Simulation summary

crystal  symmetry  functional  calculated energy gap [eV]
scheelite-type MoSrO4  I4_1/a, #88  r²SCAN  4.10